DFT results

TiNbSi₄ [F222] by PET-OMAD-S (machine-learned potential) → formation enthalpy -0.67 eV per atom
K₃Ag₃As₂ [R-3m] by r²SCAN → formation enthalpy -0.45 eV per atom
Sr₂FeO₃Cl [P4/nmm] by r2SCAN+rVV10 → formation enthalpy -2.69 eV per atom
LaRh₂Ge₂ [I4/mmm] by r²SCAN → formation enthalpy -0.97 eV per atom
ZrTe [P4/nmm] by r2SCAN+rVV10 → formation enthalpy -1.02 eV per atom
InGa₂ScN₄ [P3m1] by PET-OMAD-S (machine-learned potential) → formation enthalpy -0.68 eV per atom
NaInO₂ [Fd-3m] by r²SCAN → formation enthalpy -1.88 eV per atom
BaMg₂F₆ [Fm-3m] by HSE06 → formation enthalpy -3.78 eV per atom
GdPtAu4 [R3m] by r²SCAN → formation enthalpy -0.56 eV per atom
Na₄CdP₂ [R-3m] by r2SCAN+rVV10 → formation enthalpy -0.44 eV per atom
K₂Be₂TeS₄ [Cmcm] by r2SCAN+rVV10 → formation enthalpy -1.02 eV per atom
FePtCu [Imm2] by r²SCAN → formation enthalpy -0.21 eV per atom
YbIn3 [Pm-3m] by r²SCAN → formation enthalpy -0.48 eV per atom
CaIr₂Si₂ [I4/mmm] by r2SCAN+rVV10 → formation enthalpy -1.01 eV per atom
Hg₂WO₄ [P2/c] by r2SCAN+rVV10 → formation enthalpy -1.43 eV per atom; vs experiment: Hg2WO4 (phase not stated): formation enthalpy -958 kJ/mol (298 K)
SrAg2SiTe4 [I-42m] by HSEsol → formation enthalpy -0.57 eV per atom